Calculated properties

Within r2SCAN, RbNaOsO4 (space group I-4) is found to have a hole effective mass in the ab plane of 20 m_e. PaICl (space group C2/m) was studied in r2SCAN+rVV10, where its hole effective mass along the c axis equals 1.3 m_e, its effective mass of holes in the b direction equals 1.6 m_e and its effective mass of holes normal to the (100) plane equals 15 m_e. Within r2SCAN+rVV10, BaCdAsI (space group R-3m) is found to have a hole effective mass in the ab plane of 0.73 m_e and a hole effective mass along the c axis of 31 m_e. Within r2SCAN, K2GeTe3O12 (space group R-3m) is found to have a hole effective mass in the ab plane of 4.2 m_e and a hole effective mass along the c axis of 2.2 m_e. Within r2SCAN+rVV10, Mg3O(OH)4 (space group P-3m1) is found to have a hole effective mass in the ab plane of 2.1 m_e. Within r2SCAN, CsH2PO4 (space group P21) is found to have an effective mass of holes in the b direction of 3.5 m_e and an effective mass of holes in the a direction of 16 m_e. Within r2SCAN, Rb5KF6 (space group C2/m) is found to have an effective hole mass 2° away from the [10−1] direction of 3.6 m_e, an effective mass of holes in the b direction of 18 m_e and an effective hole mass 2° away from the [101] direction of 18 m_e. double perovskite Ca2CoTeO6 was studied in r2SCAN+U, where its effective mass of holes in the b direction equals 2.4 m_e, its valence-band hole effective mass at an angle of 23° to a equals 3.1 m_e and its hole mass 23° off the ab-plane normal equals 3.7 m_e. Within r2SCAN+rVV10, FrCrTe2 (space group R3m) is found to have a hole effective mass in the ab plane of 0.64 m_e. Within r2SCAN+rVV10, Ba2SrBi2 (space group Ibam) is found to have an effective mass of holes in the b direction of 0.25 m_e, a hole effective mass along the c axis of 0.36 m_e and an effective mass of holes in the a direction of 1.9 m_e. IrSi3P2 (space group P1) was studied in r2SCAN, where its hole effective mass at 25° from the normal to the bc plane equals 0.44 m_e, its effective hole mass 8° away from the [10−1] direction equals 0.65 m_e and its effective hole mass along a direction 2 degrees from the crystallographic b axis equals 0.78 m_e. Within r2SCAN+rVV10, C18H16BrN (space group P-1) is found to have an effective mass of holes in the [110] direction of 19 m_e.